Calculated properties

| Formula | Symmetry | System | Method | Remark | Result | experiment |
|---|---|---|---|---|---|---|
| Gd/InGaAs2(001) Schottky contact | - | - | r2SCAN with HSE06 band edges | this method failed a lab check: a barrier's change between two contacts on one III–V crystal; this method failed a lab check: a barrier's change between two nitrides or other such compounds on Si or Ge; 4f levels left out | n-type Schottky barrier height -0.248 eV; p-type Schottky barrier height 0.767 eV | - |
| Ag2Pd3 | R-3m | - | r2SCAN | - | average volume of palladium atoms by Bader partitioning 15.7 Å3; average volume of silver atoms by Bader partitioning 15.9 Å3 | - |
| L12 SnPd3 | - | (111) plane strained biaxially by +1.5% | PBEsol+DMFT | - | largest lasting magnetic moment of any d shell in the paramagnetic regime 0.011 Bohr magnetons; largest instantaneous d-electron local moment 0.674 Bohr magnetons; effective mass enhancement 1.028 | - |
| B0.549C0.451:H glass (18 at.% H, density 2.397 g/cm³) | - | - | r2SCAN+rVV10 | a learned potential made the glass; the glass is under strong stress | clamped-ion relative permittivity 13.2; total static dielectric constant 22.1 | - |
| CdSe | Pmmn | - | r2SCAN+rVV10 | - | electron effective mass along the a axis 0.14 m0; m_e* along b 0.14 m0; c-axis electron effective mass 0.16 m0 | CdSe (wurtzite, P63mc): electron mass = 0.13 m_e (in the basal plane, exciton Zeeman spectra), electron mass = 0.13 m_e (along c) |
| NpY3Tl4Te8 | R-3m | - | r2SCAN+rVV10 | - | maximum local spin magnetic moment μ_spin within a sphere 3.82 Bohr magnetons | - |
| TaBiO4 | Pnna | N substituting for O (NO), 8e (0.08, 0.1, 0.91) | r2SCAN with HSE06 band edges | further charges may be stable | charge-state transition level (−/3+) referenced to the VBM 1.64 eV; charge-state transition level (−/3+) under the CBM 2.81 eV | - |
| CoLa3O6 | Cmc21 | temp. 600 K | r2SCAN+U | - | intragranular κ_lat along the a axis (grain size 100 nm) 1.3 W/(m K); κ_L ∥ b (within one 100 nm grain) 1.2 W/(m K); c-axis lattice thermal conductivity of a single 100 nm grain 1.7 W/(m K) | - |